DFT results

compound & space group & case & method & remark & result \\
\hline
orthorhombic Sc2Ni2Si3 & Cmcm & neutral Si vacancy (V_Si), 8f (0, 0.43, 0.07), under silicon-rich growth conditions & r2SCAN & - & E_form 2.14 eV \\
V3B2(100) (P4/mbm)/InGaSb2(100) (P-4m2) [zincblende (110)] contact & - & - & r²SCAN+rVV10 with HSE06 band edges & this method failed a lab check: a barrier's change between two metals on one substrate & φ_Bn -0.05 eV; φ_Bp 0.16 eV \\
orthorhombic Sc3S4 & Cmmm & - & PBEsol & - & Θ_D (elastic) 505.4 K \\
rhombohedral SnSi3 & R3m & biaxially strained by +1.6% in the (0001) plane, cell otherwise fixed & r2SCAN & - & average distance from each atom to its closest neighbor 2.435 Å; shortest Si–X distance (X in the first shell) 2.355 Å; longest Si–X distance (X = first-shell neighbor) 2.617 Å \\